{"formula": "SiGe", "sg": "P3m1, #156", "xc": "GFN1-xTB (tight binding)", "conventional cell volume [Å³]": 185.3, "number of atoms in the cell": 8}
{"formula": "BaHg2Bi4", "sg": "Cmmm", "xc": "rev-vdW-DF2", "conventional cell volume (Z = 2) [Å³]": 448.5, "volume per atom [Å³]": 32.03}
{"formula": "YBS3", "sg": "Pna21, #33", "xc": "HSEsol", "conventional cell volume (20 atoms) [Å³]": 370.2}
{"formula": "Ca2ZnGe2", "sg": "P4/mbm, #127", "xc": "DFT-r2SCAN", "conventional cell volume (10 atoms) [Å³]": 224.0, "volume per atom [Å³]": 22.40}